| Formula | Symmetry | Theory | Result |
|---|---|---|---|
| Ta$_2$MnAl$_3$ | P6$_3$/mmc | r²SCAN | cell volume V 182.6 Å³; number of atoms in the cell 12 |
| PZO | I4/mcm | GGA-PBE | cell volume V 286.9 Å³; number of formula units Z 4 |
| Cs$_3$TlSn$_4$ | Ama2 | GGA-PBE | cell volume V (32 atoms) 1605 Å³ |
| Ba$_4$PdAu | P4/mmm | r²SCAN | cell volume V (Z = 1) 241.3 Å³ |